Calculated properties

MgBe₃O₄ (Cc, monoclinic); DFT-r2SCAN; unit cell volume (Z = 8): 501.1 Å³
In₄P₃As (R3m, rhombohedral); DFT-PBEsol; unit cell volume (hexagonal axes): 626.0 Å³; number of formula units Z: 3; volume per atom: 26.08 Å³
K₂NaPu₃O₁₂ (R3̄m, rhombohedral); DFT-r2SCAN; cell volume (hexagonal axes, Z = 3): 878.6 Å³
Ga₃PAs₂ (P6₃mc, hexagonal); PET-MAD-S 1.6+D3(BJ) (machine-learned potential); unit cell volume: 259.1 Å³; number of atoms in the cell: 12
ordered GaSb₀.₇₅As₀.₂₅ (P4̄3m, cubic); DFT (LDA); conventional cell volume: 209.4 Å³; number of atoms in the cell: 8
In₂Ga₂As₃Sb (Amm2, orthorhombic); PBE0; cell volume V: 432.1 Å³; number of formula units Z: 2
TlSe-type TlInS₂ (I4/mcm, tetragonal); DFT-r2SCAN; conventional cell volume (Z = 4): 418.2 Å³; volume per atom: 26.14 Å³
Cu₃Ir₄Ge₂ (P3̄m1, trigonal); MACE-MPA-0 (machine-learned potential); cell volume: 121.9 Å³; number of formula units Z: 1